DFT results

When Ce2Fe2O5S2 (space group I4/mmm) is calculated with r²SCAN, the unit cell volume (Z = 2) is 340.1 Å³.